PbZnCl$_4$ (I4$_1$/amd, no. 141) by r2SCAN+rVV10 -> hole effective mass m$_h$* in the (001) plane 0.77 m0, hole effective mass along c 5.1 m0